At the Boltzmann equation in r2SCAN level, chromium sesquisulfide (Cr2S3) (R-3c) (temperature: 300) shows a mean width of the phonons, as a share of their frequency, at 300 K by the Boltzmann equation in r2SCAN of 0.33 % and a share of the lattice thermal conductivity that is tunnelling between modes at 300 K by the Boltzmann equation in r2SCAN of 0.70 %.
According to Boltzmann equation in r2SCAN+rVV10, Ag2SnTe2Se (Cmc21) has a mean width of the phonons, as a share of their frequency, at 300 K by the Boltzmann equation in r2SCAN of 8.00 %.
According to Boltzmann equation in r2SCAN+rVV10, Mg3VSe4 (Pm-3m) (temperature: 300) has a mean width of the phonons, as a share of their frequency, at 300 K by the Boltzmann equation in r2SCAN of 1.80 % and a share of the lattice thermal conductivity that is tunnelling between modes at 300 K by the Boltzmann equation in r2SCAN of 2.00 %.
According to Boltzmann equation in r2SCAN, CaAg2Te2 (P-3m1) has a mean width of the phonons, as a share of their frequency, at 300 K by the Boltzmann equation in r2SCAN of 20.12 %.